{"compound": "MoRe3CN", "space_group": "P3m1, No. 156", "method": "r2SCAN", "mass density [g/cm3]": 16.25, "formation energy with respect to competing phases [meV atom⁻¹]": 59, "cohesion energy [eV per atom]": 6.95, "DOS(EF) [per eV per atom]": 0.28}